DFT results

With HSE06 hybrid DFT, we obtain for AcCr$_{3}$(BO$_{3}$)$_{4}$ (R32, No. 155) a sizes of the largest moments within atomic spheres (Cr) of 2.44 μB.
With DFT (PBEsol), we obtain for Ta$_{2}$MoO$_{8}$ (Cmm2, No. 35) a lowest optical phonon at the zone centre (negative if imaginary) of -302.8 cm⁻¹, a mean electronic relative permittivity of 6.146 and a long-wavelength refractive index (mean over directions) of 2.479.
Calculations on Mn$_{4}$OF$_{8}$ (Cc, No. 9) with r²SCAN+U yield an electron effective mass of 9.10 electron masses.
With r2SCAN meta-GGA, we obtain for NaNd$_{3}$GeS$_{7}$ (P6$_{3}$, No. 173) an electronic permittivity of 6.48, an ionic permittivity of 8.94, a refractive index of 2.54, a birefringence of 0.031, a reflectance below the gap of 0.190 and an electronic polarisability of 41.3 Å³ per formula unit.